{"formula": "cubic PdGe", "sg": "P2_13", "xc": "PBEsol", "softest optical mode frequency at q = 0 (negative if unstable) [1/cm]": 64.94}
{"formula": "orthorhombic KNbSe3", "sg": "Amm2", "xc": "PBEsol", "softest optical mode frequency at q = 0 (negative if unstable) [1/cm]": 47.83}
{"formula": "triclinic La3AuS6", "sg": "P-1", "case": "ε_biax = -2.4% in the (001) plane", "xc": "HSE06", "softest optical mode frequency at q = 0 (negative if unstable) [1/cm]": 42.71}
{"formula": "trigonal KLaPbF6", "sg": "P3", "xc": "PBEsol", "softest optical mode frequency at q = 0 (negative if unstable) [1/cm]": 17.30}
{"formula": "orthorhombic KTlAgTaSe4", "sg": "I222", "xc": "PET-OMAD-S+D3(BJ) (machine-learned potential)", "softest optical mode frequency at q = 0 (negative if unstable) [1/cm]": 18.25}
{"formula": "trigonal Cd2HgZn3Se6", "sg": "P3m1", "xc": "Stillinger-Weber (force field)", "softest optical mode frequency at q = 0 (negative if unstable) [1/cm]": 27.43}
{"formula": "cubic CuO", "sg": "F-43m", "case": "ε = +2.4% along [110], all other strain components zero", "xc": "MACE-MPA-0 (machine-learned potential)", "softest optical mode frequency at q = 0 (negative if unstable) [1/cm]": 265.8}
{"formula": "triclinic KGaSiSeS3", "sg": "P1", "xc": "HSEsol", "softest optical mode frequency at q = 0 (negative if unstable) [1/cm]": 52.77}
{"formula": "monoclinic MgBi2O6", "sg": "C2/m", "xc": "AM05", "softest optical mode frequency at q = 0 (negative if unstable) [1/cm]": -72.83}
{"formula": "triclinic NbS2F2", "sg": "P-1", "xc": "r2SCAN+D3(BJ)", "softest optical mode frequency at q = 0 (negative if unstable) [1/cm]": 120.3}
{"formula": "orthorhombic LaAg4In", "sg": "Cmmm", "xc": "PET-OMAD-S (machine-learned potential)", "softest optical mode frequency at q = 0 (negative if unstable) [1/cm]": -36.76}
{"formula": "trigonal PdTe2", "sg": "P-3m1", "case": "uniaxial strain ε = -1% along [11-20]", "xc": "PBEsol", "softest optical mode frequency at q = 0 (negative if unstable) [1/cm]": 79.96}
{"formula": "tetragonal HfZrCu", "sg": "P4/mmm", "xc": "PBEsol", "softest optical mode frequency at q = 0 (negative if unstable) [1/cm]": 65.99, "phonon-limited basal-plane resistivity at 300 K [μΩ cm]": 28.48, "phonon-limited electrical resistivity ρc at 300 K [μΩ cm]": 39.01, "electron-phonon interaction constant lambda": 0.352, "electronic mean free path ℓ at 300 K [nm]": 6.505}
{"formula": "orthorhombic Pt5IrGe2Si", "sg": "Amm2", "xc": "PBEsol", "softest optical mode frequency at q = 0 (negative if unstable) [1/cm]": 55.26, "electron-phonon interaction constant lambda": 0.423, "electronic mean free path ℓ at 300 K [nm]": 5.970}
{"formula": "orthorhombic Ca2Co4B4ON", "sg": "Cmmm", "case": "uniaxial strain ε = -2.4% along [100]", "xc": "r2SCAN", "softest optical mode frequency at q = 0 (negative if unstable) [1/cm]": 178.8}
{"formula": "rhombohedral Sr2AuAl", "sg": "R3m", "xc": "HSE06", "softest optical mode frequency at q = 0 (negative if unstable) [1/cm]": 72.11}